When cubic PbI2 in Pa-3 is calculated with r²SCAN+rVV10, the conventional cell volume is 493.7 Å³ and the number of formula units Z is 4.